DFT results

Calculations on BaBi3Fe3TiO12 [#146] with r2SCAN+U yield a net moment of 0.0 μB per atom.
With DFT-r2SCAN, we obtain for Ni7PdSi8 [P-1] (at 300 K) a frequency below which heat is carried in 100 nm grains (50%) of 77 cm-1 and a frequency below which heat is carried in 100 nm grains (90%) of 140 cm-1.
With r2SCAN+U, we obtain for KTi2F7 [P2/m] an electron mass (along b) of 2.6 m_e, an electron mass (at 13° from c) of 8.2 m_e and an electron mass (at 13° from the normal to the bc plane) of 15 m_e.
With r2SCAN+rVV10, we obtain for Ba2SrGaO [#123] a field gradient Vzz (O) of -0.43 ×10²¹ V/m², a field gradient's asymmetry (O) of 0.00, a quadrupole coupling size (O) of 0.265 MHz and a highest NQR line (O) of 0.080 MHz.
Calculations on Cs2MgMnF6 [P4/mmm] with DFT-PBEsol (remark: doubtful) yield a hole mass (harmonic mean over directions) of 2.104 m_e.
With r2SCAN+U, we obtain for Dy2Co(SO4)2(TeO3)2 [#2] (calculated at 300 K) an isochoric heat capacity of 2.16 MJ/(m³ K).
Calculations on Ag5Au4Zn4 [#87] with DFT-r2SCAN yield a plasma frequency of 6.91 eV, a rms Fermi velocity of 10.9 ×10⁵ m/s, a resistivity times mean free path of 11.7 ×10⁻¹⁶ Ω m², a lowest plasma frequency of 6.89 eV, a highest plasma frequency of 6.93 eV and a resistivity times mean free path along best axis of 11.6 ×10⁻¹⁶ Ω m².
With r2SCAN with spin–orbit coupling, we obtain for B2 CoSi an orbital moments (spins along a, Co) of 0.016 μB and an orbital moments (spins along a, Si) of 0.003 μB.
With r2SCAN+rVV10, we obtain for CuTiPSe5 [#2] a mean Bader charge (Cu) of 0.37 e, a mean Bader charge (Ti) of 1.68 e, a mean Bader charge (P) of 0.51 e and a mean Bader charge (Se) of -0.51 e.
With DFT-HSE06, we obtain for KAs3O6 [#82] a volume of 23 Å³ per atom.
Calculations on C12H10Br4Hg2N4 [#2] with r2SCAN with spin–orbit coupling (remark: The holes are so heavy that they may hop rather than move in bands, which the calculation assumes) yield a undoped Seebeck coefficient (best conducting, 900 K) of -181 μV/K, a undoped Seebeck coefficient (second, 900 K) of 675 μV/K and a undoped Seebeck coefficient (third, 900 K) of -607 μV/K.
Calculations on ScSbO4 [#14] with DFT-r2SCAN yield a rms displacement along one axis at 0 K (Sc) of 0.041 Å, a rms displacement along one axis at 0 K (Sb) of 0.028 Å and a rms displacement along one axis at 0 K (O) of 0.054 Å.